When La6Bi5Sb (space group C2/m, No. 12) is calculated with r2SCAN+rVV10, the energy above the convex hull is 1 meV/atom, the E_coh is 4.75 eV/atom, the Fermi-level density of states is 0.08 per eV per atom, the Sommerfeld parameter γ from the bare DOS at EF is 2.2 mJ/(mol K²), the density ρ is 7.67 g/cm^3 and the formation energy E_f calculated with spin–orbit coupling (SOC) is -1.335 eV/atom.
We ran DFT (r2SCAN) on MAX-phase V2GeC and found that its energy above the convex hull is 0.0 meV/atom, its E_coh is 5.75 eV/atom, its Fermi-level density of states is 0.62 per eV per atom, its Sommerfeld parameter γ from the bare DOS at EF is 5.84 mJ/(mol K²) and its density ρ is 6.60 g/cm^3. When it is measured, the Sommerfeld coefficient is 19 mJ/(mol K²) (MAX phase, low-temperature heat capacity) and the density is 6.5 g/cm³.
When LaNi2Cu (space group R3m) is calculated with DFT (r2SCAN), the energy above the convex hull is 55 meV/atom, the E_coh is 4.47 eV/atom, the Fermi-level density of states is 0.70 per eV per atom, the Sommerfeld parameter γ from the bare DOS at EF is 6.64 mJ/(mol K²) and the density ρ is 7.58 g/cm^3.
We ran DFT (r2SCAN) on YScPt (space group P-62m) and found that its energy above the convex hull is 29 meV/atom, its E_coh is 5.64 eV/atom, its Fermi-level density of states is 1.03 per eV per atom, its Sommerfeld parameter γ from the bare DOS at EF is 7.26 mJ/(mol K²), its density ρ is 8.06 g/cm^3 and its formation energy E_f calculated with spin–orbit coupling (SOC) is -1.032 eV/atom.
We ran r2SCAN+rVV10 on LaZrAs (space group P4/nmm, No. 129) and found that its energy above the convex hull is 70 meV/atom, its E_coh is 5.58 eV/atom, its Fermi-level density of states is 0.44 per eV per atom, its Sommerfeld parameter γ from the bare DOS at EF is 3.09 mJ/(mol K²) and its density ρ is 6.80 g/cm^3.
We ran DFT (r2SCAN) on Sc3NbN4 (space group Cmmm, No. 65) and found that its energy above the convex hull is 47 meV/atom, its E_coh is 6.69 eV/atom, its Fermi-level density of states is 0.23 per eV per atom, its Sommerfeld parameter γ from the bare DOS at EF is 4.40 mJ/(mol K²) and its density ρ is 5.33 g/cm^3.
We ran DFT (r2SCAN) on Cs6RuF12 (space group R-3, No. 148) and found that its energy above the convex hull is 54 meV/atom, its E_coh is 3.59 eV/atom, its Fermi-level density of states is 0.43 per eV per atom, its Sommerfeld parameter γ from the bare DOS at EF is 19.2 mJ/(mol K²) and its density ρ is 3.46 g/cm^3.
We ran DFT (r2SCAN) on Zr10CoSb5 (space group I422, No. 97) and found that its energy above the convex hull is 0.0 meV/atom, its E_coh is 5.37 eV/atom, its Fermi-level density of states is 0.51 per eV per atom, its Sommerfeld parameter γ from the bare DOS at EF is 19.4 mJ/(mol K²), its density ρ is 7.59 g/cm^3 and its formation energy E_f calculated with spin–orbit coupling (SOC) is -0.721 eV/atom.